DFT results

| Formula | Symmetry | Case | Functional | Calculated band gap Eg [eV] |
|---|---|---|---|---|
| Pt2Bi2Te | P2_1/m | - | DFT-HSE06 | 0.00 |
| ZnCd2Te3 | Cmc21 | - | revM11 | 5.79 |
| ScRhAs | P-62m | (10-10) surface, 17.0 Å film | DFT-HSE06 | 0.00 |
| Cu3In3O8 | P21/c | - | DFT-HSE06 | 2.04 |
| AuAgSn2 (001) | P2_1/m | t_film = 21.1 Å | HSEsol | 0.00 |
| Sc4BSb2 | I4/mmm | - | DFT-HSE06 | 0.00 |
| BaSrCaSnO | Pmm2 | 2 + 2 superlattice | DFT-HSE06 | 0.00 |
| YMn3Al4O12 | Im-3 | - | DFT-HSE06 | 4.41 |
| NbCrMnGaC2 | P-6m2 | - | DFT-PBEsol | 0.00 |
| IrRh2CoAl4 (11-20) | R-3m | t_film = 6.2 Å | DFT-HSE06 | 0.00 |
| Sr2BiPtO6 | C2/m | - | DFT-HSE06 | 1.72 |
| ZrPt2S2Se4 | Cm | - | DD-RSH-CAM | 1.14 |